Computed values

ordered Cd0.5Zn0.5Te [I-42d] by HSE06 hybrid DFT => computed smallest valence-to-conduction band separation at the same k-point 1.88 eV, computed band gap with SOC 1.59 eV